With r2SCAN+D4, we obtain for YSe3 (No. 63) a barrier to sliding of 2.66 meV/Å² and a barrier to sliding, at the harder gap if there are two of 2.66 meV/Å².

With r2SCAN+D4, we obtain for Ge3Te4 (No. 166) a barrier to sliding of 1.42 meV/Å² and a barrier to sliding, at the harder gap if there are two of 1.42 meV/Å².